First-principles data

Pd2PtCu4 in R-3m; r²SCAN; unit-cell volume (hexagonal axes): 277.2 Å³; number of atoms in the cell: 21; volume per atom: 13.20 Å³
LaLuCu2O6 in R32; LDA+U; unit-cell volume (hexagonal axes): 315.1 Å³; number of atoms in the cell: 30
Nb2MoRu in Fm-3m; r²SCAN; unit-cell volume: 258.9 Å³; number of formula units Z: 4
Ba4SbBr5 in C2/m; PBEsol; unit-cell volume (Z = 2): 777.5 Å³
Rh2AgSn in Fm-3m; PET-MAD-S 1.6 (machine-learned potential); unit-cell volume (Z = 4): 256.4 Å³
RbAgZnO2 in I4mm; HSE06; unit-cell volume (Z = 2): 193.0 Å³
La5CuBi3 in P63/mcm; r²SCAN; unit-cell volume (18 atoms): 569.9 Å³; volume per atom: 31.66 Å³
Pd5Bi in Cmme; PET-OMat-S (machine-learned potential); unit-cell volume (Z = 4): 404.3 Å³
LaBi2Sb2 in Cmcm; PET-OMat-S (machine-learned potential); unit-cell volume: 617.0 Å³; number of atoms in the cell: 20
Rb2SnClBr5 in I4mm; rev-vdW-DF2; unit-cell volume: 591.5 Å³; number of atoms in the cell: 18
BaCaRe2H18 in P-3m1; PBE; unit-cell volume: 207.0 Å³; number of atoms in the cell: 22
SrSn5Te7 in Cmcm; r²SCAN+rVV10; unit-cell volume (52 atoms): 1689 Å³
TaCo in P21/m; PET-OMat-S (machine-learned potential); unit-cell volume (Z = 2): 57.56 Å³; volume per atom: 14.39 Å³
SnS2 (tin(IV) sulfide) in Fd-3m; PET-OMAD-S (machine-learned potential); unit-cell volume (48 atoms): 1100 Å³
Bi4Se7S in Cm; r²SCAN+D3(BJ); unit-cell volume: 657.9 Å³; number of formula units Z: 2
FrNS3 in R3m; r²SCAN; unit-cell volume (hexagonal axes): 457.1 Å³; number of formula units Z: 3; volume per atom: 30.47 Å³